DFT results

Zr2Co2BiSb (space group P-4m2) by GGA-PBEsol → volume of the unit cell 112.7 Å³, number of atoms in the cell 6, volume per atom 18.78 Å³
Li$_{8}$SiAs (space group P-3m1, #164) by GGA-PBE → unit cell volume (20 atoms) 316.0 Å³
CoP3 (space group Im-3) by r2SCAN+D3 → cell volume V 448.0 Å³, number of atoms in the cell 32
tetrataenite (FeNi) by GGA-PBEsol → unit cell volume 21.54 Å³, number of formula units Z 1, volume per atom 10.77 Å³
Pd$_{5}$SnP (space group P4/mmm, #123) by r²SCAN → volume of the unit cell (Z = 1) 109.2 Å³, volume per atom 15.60 Å³
YV2Sn2 (space group I4/mmm) by DFT-LDA → unit cell volume 196.1 Å³, number of atoms in the cell 10
eta-Ti$_{3}$N$_{2}$ by SOGGA → volume of the conventional unit cell (hexagonal axes, 15 atoms) 163.2 Å³
Sc$_{4}$RhNi$_{2}$Ga (space group R-3m, #166) by GGA-PBEsol → conventional cell volume (hexagonal axes) 391.8 Å³, number of atoms in the cell 24
CuSb4 (space group Ccce) by GGA-PBEsol → conventional cell volume (Z = 4) 484.9 Å³
InGa$_{2}$P$_{3}$ (space group P3m1, #156) by GFN1-xTB (tight binding) → unit cell volume 140.7 Å³, number of atoms in the cell 6, volume per atom 23.45 Å³
K2Rb2SeSO6 (space group P3m1) by SevenNet-0 (machine-learned potential) → unit cell volume (Z = 1) 253.9 Å³, volume per atom 21.16 Å³
NZP-type RbTi$_{2}$(PO$_{4}$)$_{3}$ by BEEF-vdW → unit cell volume (hexagonal axes, Z = 6) 1467 Å³
CuCoAl$_{2}$ (space group P4/mmm, #123) by r²SCAN → unit-cell volume (Z = 1) 48.43 Å³
Y$_{2}$Sc$_{5}$GaN$_{8}$ (space group P4/mmm, #123) by r²SCAN → cell volume 193.1 Å³, number of formula units Z 1
Rb$_{2}$LiRhBr$_{6}$ (space group P-3m1, #164) by GGA-PBEsol → cell volume 292.9 Å³, number of atoms in the cell 10, volume per atom 29.29 Å³
NaBiHf$_{2}$O$_{6}$ (space group Fm-3m, #225) by r²SCAN → cell volume (Z = 4) 540.0 Å³